| formula | symmetry | functional | result |
|---|---|---|---|
| ZnPt₆Ni | P4/mmm | r²SCAN + spin-orbit coupling | orbital magnetic moment of nickel with spins along c 0.036 μ_B; orbital moment of Ni for a-axis magnetisation 0.038 μ_B |
| CrTlS₂ | R3m | r²SCAN + spin-orbit coupling | orbital moment of Cr for a-axis magnetisation -0.022 μ_B |
| Ga₃Fe₂La | Cmcm | r²SCAN + spin-orbit coupling | orbital magnetic moment of iron with spins along c 0.067 μ_B |
| CrNiAs | P-62m | r²SCAN + spin-orbit coupling | orbital magnetic moment of nickel with spins along c 0.012 μ_B |
| Pd₈Co | I4/mmm | r²SCAN + spin-orbit coupling | orbital magnetic moment of cobalt with spins along c 0.085 μ_B; Co orbital moment for magnetization along [110] 0.078 μ_B |
| YCo2Zn10 | Fmmm | r²SCAN + spin-orbit coupling | m_orb(Y) for M ∥ b -0.001 μ_B; m_orb(Co) for M ∥ b 0.073 μ_B; orbital moment of Co for a-axis magnetisation 0.068 μ_B |
| Ru₂MnTi₃ | P4/mmm | r²SCAN + spin-orbit coupling | orbital magnetic moment of ruthenium with spins along c 0.005 μ_B; orbital moment of Ru for a-axis magnetisation 0.004 μ_B |
| CrMnTlCl₆ | P312 | r²SCAN + spin-orbit coupling | orbital magnetic moment of chromium with spins along c -0.019 μ_B |
| MnRhPt2 | P4/mmm | r²SCAN + spin-orbit coupling | orbital magnetic moment of rhodium with spins along c -0.024 μ_B; orbital moment of Rh for a-axis magnetisation -0.034 μ_B |
| FeHf₃Sc₃As₂ | P6̄2m | r²SCAN + spin-orbit coupling | orbital magnetic moment of scandium with spins along c -0.005 μ_B; orbital magnetic moment of hafnium with spins along c -0.003 μ_B; orbital moment of Hf for a-axis magnetisation -0.007 μ_B |
| AuCuMnCr | I4̄m2 | r²SCAN + spin-orbit coupling | orbital magnetic moment of chromium with spins along c -0.032 μ_B |
| PdMnAs | Pnma | r²SCAN + spin-orbit coupling | m_orb(Pd) for M ∥ b 0.010 μ_B; orbital magnetic moment of palladium with spins along c 0.014 μ_B |
| Ga₂FeSc | Cmcm | r²SCAN + spin-orbit coupling | orbital magnetic moment of iron with spins along c 0.066 μ_B |
| Co₆Nb₃Ta₄ | R3̄m | r²SCAN + spin-orbit coupling | m_orb(Co) for M ∥ b 0.073 μ_B; orbital moment of Co with magnetisation in the [1 0.50 −0.21] direction 0.063 μ_B |
| Zr2CoZn | P4/mmm | r²SCAN + spin-orbit coupling | orbital magnetic moment of cobalt with spins along c 0.052 μ_B; orbital moment of Co for a-axis magnetisation 0.055 μ_B |
| CuRb₂F₆ | I4/mmm | r²SCAN + spin-orbit coupling | orbital magnetic moment of copper with spins along c 0.050 μ_B; Cu orbital moment for magnetization along [110] 0.016 μ_B |